First-principles data

With r2SCAN, we obtain for Ba₃Au₂In₄ (space group C2/m) (remark: metallic, and in good metals electrons carry most of the heat) a Pugh's ratio B/G of 1.97, a longitudinal sound velocity of 2.89 km/s, a shear wave velocity of 1.59 km/s, an average speed of sound of 1.77 km/s, a θ_Debye of 168 K and a κph,min of 0.34 W/mK.
With r2SCAN, we obtain for AgPt₂O₆ (space group P3̄1m) (remark: metallic, and in good metals electrons carry most of the heat) a Pugh's ratio B/G of 3.88, a longitudinal sound velocity of 4.20 km/s, a shear wave velocity of 1.84 km/s, an average speed of sound of 2.08 km/s, a θ_Debye of 272 K and a κph,min of 0.85 W/mK.
Calculations on Zn(OH)F (space group Pnma) with r2SCAN yield a Pugh's ratio B/G of 2.39, a longitudinal sound velocity of 5.25 km/s, a shear wave velocity of 2.72 km/s, an average speed of sound of 3.05 km/s, a θ_Debye of 431 K and a κph,min of 1.3 W/mK.
Calculations on Y₂Rh₂Zn₁₅ (space group R3̄m) with r2SCAN (remark: metallic, and in good metals electrons carry most of the heat) yield a Pugh's ratio B/G of 2.03, a longitudinal sound velocity of 4.69 km/s, a shear wave velocity of 2.56 km/s, an average speed of sound of 2.86 km/s, a θ_Debye of 342 K and a κph,min of 0.88 W/mK.
With r2SCAN, we obtain for KPrP₄O₁₂ (space group P2₁) a Pugh's ratio B/G of 1.32, a longitudinal sound velocity of 5.35 km/s, a shear wave velocity of 3.29 km/s, an average speed of sound of 3.63 km/s, a θ_Debye of 449 K and a κph,min of 1.1 W/mK.
Calculations on Ca₂Ir₄Ge₃Sb (space group P4̄m2) with r2SCAN (remark: metallic, and in good metals electrons carry most of the heat) yield a Pugh's ratio B/G of 3.38, a longitudinal sound velocity of 4.35 km/s, a shear wave velocity of 2.01 km/s, an average speed of sound of 2.26 km/s, a θ_Debye of 253 K and a κph,min of 0.66 W/mK.
With r²SCAN+rVV10, we obtain for C14H21NO (space group P21) a Pugh's ratio B/G of 2.24, a longitudinal sound velocity of 3.87 km/s, a shear wave velocity of 2.05 km/s, an average speed of sound of 2.29 km/s, a θ_Debye of 344 K and a κph,min of 1.1 W/mK.
With r²SCAN+rVV10, we obtain for Ba2AuAs (space group R3m) a Pugh's ratio B/G of 2.06, a longitudinal sound velocity of 2.74 km/s, a shear wave velocity of 1.49 km/s, an average speed of sound of 1.66 km/s, a θ_Debye of 148 K and a κph,min of 0.29 W/mK.